DFT results

compound & symmetry & theory & remark & result \\
\hline
Sc3ZnN & Pm-3m & DFT (PBEsol) & - & conventional cell volume (Z = 1) 82.50 Å³ \\
trigonal RbMoSeO6 & P312 & DFT (PBEsol) & - & conventional cell volume (Z = 1) 142.0 Å³ \\
monoclinic Cd2Bi2S4IBr & Cm & DFT (PBEsol) & - & conventional cell volume 504.1 Å³; number of formula units Z 2; volume per atom 25.21 Å³ \\
orthorhombic KPt2Sn & Pmmn & DFT (r2SCAN) & - & conventional cell volume 212.2 Å³; number of formula units Z 2 \\
monoclinic SrCaPd6Ga & Cm & HISS & - & conventional cell volume 338.0 Å³; number of atoms in the cell 18 \\
tetragonal VW2 & I4/mmm & DFT (PBEsol) & - & conventional cell volume (6 atoms) 88.17 Å³ \\
orthorhombic SrNi2Fe(PO4)3 & Imma & r²SCAN+U & - & conventional cell volume 892.2 Å³; number of atoms in the cell 76 \\
tetragonal NaLaPb2O6 & I-42m & DFT (r2SCAN) & - & conventional cell volume (Z = 2) 289.4 Å³ \\
tetragonal In4AsSb3 & P-4m2 & DFT (PBEsol) & - & conventional cell volume 263.8 Å³; number of formula units Z 1; volume per atom 32.97 Å³ \\
orthorhombic LiMgCl3 & Cmc2_1 & DFT (PBE) & - & conventional cell volume 474.4 Å³; number of formula units Z 4; volume per atom 23.72 Å³ \\
NaMoSi2O6 & C2/c & r²SCAN+U & - & conventional cell volume (Z = 4) 444.8 Å³ \\
tetragonal SrO2 & I4/mmm & r²SCAN+rVV10 & - & conventional cell volume (Z = 2) 82.26 Å³; volume per atom 13.71 Å³ \\
rhombohedral Au2NbSe & R-3m & DFT (PBEsol) & - & conventional cell volume (hexagonal axes, 12 atoms) 241.3 Å³; volume per atom 20.11 Å³ \\
L12 Fe3Al & Pm-3m & DFT (r2SCAN) & - & conventional cell volume 48.32 Å³; number of formula units Z 1 \\
orthorhombic LiSH & Ama2 & PBEsol+D3(BJ) & doubtful: it relaxed to a cell whose proportions differ from the given one's by over 8% & conventional cell volume 173.1 Å³; number of formula units Z 4; volume per atom 14.42 Å³ \\
monoclinic Rb6Na2Au4Bi3Sb & Cm & hybrid DFT (HSE06) & - & conventional cell volume (Z = 2) 1177 Å³ \\